DFT results

When orthorhombic LiNaNb₂Se₆ (Amm2, No. 38) is calculated with r2SCAN, the cell volume V is 688.1 Å³ and the number of formula units Z is 2.
We ran r2SCAN on LiHS (I222) and found that its cell volume V (Z = 8) is 383.0 Å³.
We ran r²SCAN+D3(BJ) on trigonal HfV₂SSe₅ (P3m1, No. 156) and found that its cell volume V (Z = 1) is 192.1 Å³ and its volume per atom is 21.35 Å³.
We ran r2SCAN on orthorhombic iron diboride (Cmcm, No. 63) and found that its cell volume V (Z = 4) is 84.48 Å³.
We ran r²SCAN+rVV10 on hexagonal Sr₂CuGa₂As₃ (P-6m2, No. 187) and found that its cell volume V is 187.7 Å³ and its number of atoms in the cell is 8.
When tetragonal BeSnBi₂ (P4/nmm, No. 129) is calculated with r²SCAN+rVV10, the cell volume V (Z = 2) is 214.5 Å³.
When cubic TaNb₂W (Fm-3m, No. 225) is calculated with r2SCAN, the cell volume V is 277.9 Å³, the number of atoms in the cell is 16 and the volume per atom is 17.37 Å³.
We ran SevenNet-0 (machine-learned potential) on hexagonal Pt₆Ge₂Si (P-62m, No. 189) and found that its cell volume V (9 atoms) is 140.5 Å³ and its volume per atom is 15.62 Å³.
When trigonal CsNa₂I₃ (P-3m1, No. 164) is calculated with PBEsol0, the cell volume V is 235.4 Å³ and the number of formula units Z is 1.
We ran HSE06 on rhombohedral CaIn₂SnO₆ (R3, No. 146) and found that its cell volume V (hexagonal axes, Z = 3) is 385.2 Å³.
We ran MACE-MPA-0 (machine-learned potential) on orthorhombic SrEu₂Ag₆Si₆ (Fmmm, No. 69) and found that its cell volume V (60 atoms) is 1211 Å³.
We ran PBEsol on rhombohedral In₂Ga₅As₇ (R3m, No. 160) and found that its cell volume V (hexagonal axes) is 1017 Å³ and its number of atoms in the cell is 42.
When monoclinic Cd₂TeO₅ (C2/c, No. 15) is calculated with r2SCAN, the cell volume V is 411.8 Å³ and the number of atoms in the cell is 32.
When monoclinic Ge₃Sn₂S₃Te₂ (Cm, No. 8) is calculated with PBEsol, the cell volume V is 478.4 Å³ and the number of formula units Z is 2.
We ran PBEsol on tetragonal AgCuAl₃ (I4mm, No. 107) and found that its cell volume V (10 atoms) is 150.2 Å³ and its volume per atom is 15.02 Å³.
We ran r²SCAN+U on CrVMo2O6 (R3) and found that its cell volume V (hexagonal axes, Z = 6) is 655.2 Å³.